Q: What does r2SCAN, harmonic give for La₂Hg₃Sn₃ (Pmmm, #47)?
A: The softest optical mode frequency at the Γ point (r2SCAN, negative for an unstable mode) is 29 cm^-1, the highest zone-centre mode frequency from r²SCAN, neglecting LO–TO splitting is 142 cm^-1, the lowest r2SCAN phonon frequency at zone-boundary points q = G/2 (negative if imaginary) is -17 cm^-1, the most negative vibrational frequency with the r2SCAN meta-GGA (0 if all frequencies are real) is -17 cm^-1 and the maximum phonon frequency (r2SCAN) is 151 cm^-1.

Task: estimate the r²SCAN result for EuAuIn (Pnma, #62).
Answer: energy width ΔE of the hyperbolic window 0.00 eV and interband ε2 averaged over 800–2500 nm 42